DFT results

## calcium platinum arsenide (Ca3Pt4As4) (#47)
r²SCAN results
stiffness coefficient c44: 42.1 GPa
stiffness coefficient c55: 35.9 GPa
stiffness coefficient c66: 4.8 GPa

## lead tellurate (PbTeO4) (#15)
r²SCAN results
stiffness coefficient c46: -9.1 GPa

## lanthanum nickel iridium germanide (La2Ni3IrGe4) (#115)
r²SCAN results
stiffness coefficient c11: 215 GPa
stiffness coefficient c12: 64.7 GPa
stiffness coefficient c13: 101 GPa
stiffness coefficient c33: 192 GPa
stiffness coefficient c44: 81.5 GPa
stiffness coefficient c66: 41.2 GPa

## ZnSnTeO6 (P-31c)
r²SCAN results
stiffness coefficient c11: 323 GPa
stiffness coefficient c12: 148 GPa
stiffness coefficient c13: 134 GPa
stiffness coefficient c33: 261 GPa
stiffness coefficient c44: 122 GPa
stiffness coefficient c15: 9.4 GPa

## barium tin oxide (BaSn2O3) (#5)
r²SCAN results
stiffness coefficient c46: 2.7 GPa

## niobium nickel aluminum germanide (Nb3NiAl3Ge2) (#189)
r²SCAN results
stiffness coefficient c11: 253 GPa
stiffness coefficient c12: 137 GPa
stiffness coefficient c13: 120 GPa
stiffness coefficient c33: 259 GPa
stiffness coefficient c44: 103 GPa

## Na2ZnGeO4 (Pc)
r²SCAN results
stiffness coefficient c44: 42.5 GPa
stiffness coefficient c55: 42.2 GPa
stiffness coefficient c66: 21.9 GPa
stiffness coefficient c15: -0.8 GPa
stiffness coefficient c25: -1.3 GPa
stiffness coefficient c35: 1.3 GPa

## intermetallic LaPtGa2 (#63)
r²SCAN results
stiffness coefficient c11: 144 GPa
stiffness coefficient c12: 79.7 GPa
stiffness coefficient c13: 61.6 GPa
stiffness coefficient c22: 166 GPa
stiffness coefficient c23: 84.7 GPa
stiffness coefficient c33: 151 GPa

## tantalum dioxychloride (TaO2Cl) (#63)
r²SCAN+rVV10 results
stiffness coefficient c44: 12.4 GPa
stiffness coefficient c55: 55.0 GPa
stiffness coefficient c66: 18.7 GPa

## magnesium zinc tin selenide (MgZnSnSe4) (#82)
r²SCAN+rVV10 results
stiffness coefficient c16: 1.1 GPa

## intermetallic NbPt9Ga2 (#123)
r²SCAN results
stiffness coefficient c11: 334 GPa
stiffness coefficient c12: 198 GPa
stiffness coefficient c13: 198 GPa
stiffness coefficient c33: 326 GPa
stiffness coefficient c44: 96.1 GPa
stiffness coefficient c66: 105 GPa

## Ti3NbAl2 (P-3m1)
r²SCAN results
stiffness coefficient c11: 232 GPa
stiffness coefficient c12: 91.9 GPa
stiffness coefficient c13: 77.1 GPa
stiffness coefficient c33: 213 GPa
stiffness coefficient c44: 65.2 GPa
stiffness coefficient c14: 6.8 GPa